Computed values

PtCoFe (P63/mmc)
functional: r2SCAN
electronic DOS in a window of about ±0.2 eV centered on the Fermi energy: 0.303 states/eV per atom
spin polarization ratio near the Fermi energy: -11.57 %
highest spin moment of any atom: 3.093 μB